DFT results

According to r²SCAN+rVV10, Cs2LiYbAt6 [Fm-3m] has an EFG V_zz (Cs) of 0.02 ×10²¹ V/m², an EFG V_zz (Li) of 0.01 ×10²¹ V/m², an EFG V_zz (At) of 27.4 ×10²¹ V/m² and a η_Q(At) of 0.00.
At the r2SCAN meta-GGA level, copper chromium disulfide [R3m] shows an EFG V_zz (Cu) of -4.41 ×10²¹ V/m², a η_Q(Cu) of 0.00, a Cu NQCC (absolute value) of 23.5 MHz, a Cu NQR frequency ν_NQR (highest line) of 11.7 MHz, an EFG V_zz (Cr) of 0.058 ×10²¹ V/m² and a η_Q(Cr) of 0.00.